Simulation summary

Calculations on CuNiRuTa (I-4m2) with WC yield a density of states N(E) averaged over approximately E_F ± 0.2 eV of 0.604 states/eV per atom and an average v_F of 3.887 10⁵ m/s. With r²SCAN, we obtain for Al₃Pd₂Ru (P4/mmm) a g(E_F) of 0.26 per eV per atom.